First-principles data

Crystal; Symmetry; Functional; Remark; Result
FeB-type TiSi; Pnma; r²SCAN; -; unit cell volume (Z = 4) 117.9 Å³
Li2Pt3B; P4_332; GGA-PBEsol; -; "unit cell volume (24 atoms) 308.4 Å³; volume per atom 12.85 Å³"
AlSb; P-6m2; DFT-LDA; -; unit cell volume (Z = 1) 43.30 Å³
CmS2; P2_1/c; r²SCAN; -; unit cell volume (12 atoms) 256.0 Å³
Cd2SeTe; P-6m2; MACE-MPA-0 (machine-learned potential); -; "unit cell volume 105.7 Å³; number of formula units Z 1"
CsAuTe; Pmma; GGA-PBE; -; "unit cell volume (6 atoms) 258.0 Å³; volume per atom 43.00 Å³"
In2GaAlN4; Cm; GFN1-xTB (tight binding); -; unit cell volume (16 atoms) 236.7 Å³
NaCaSeCl; R3m; r²SCAN; -; unit cell volume (hexagonal axes, Z = 3) 304.2 Å³
Ti2Ta; P3m1; PET-MAD-S 1.6 (machine-learned potential); -; "unit cell volume 208.7 Å³; number of formula units Z 4; volume per atom 17.39 Å³"
PbPtBr6; R-3m; SevenNet-l3i5 (machine-learned potential); doubtful: it relaxed to a cell whose proportions differ from the given one's by over 8%; "unit cell volume (hexagonal axes) 872.9 Å³; number of atoms in the cell 24"
Pt3Ni5Ge3Si5; Cm; DFT-LDA; -; unit cell volume (Z = 2) 425.5 Å³
IrPt2; P-3m1; r²SCAN; -; unit cell volume (Z = 1) 44.77 Å³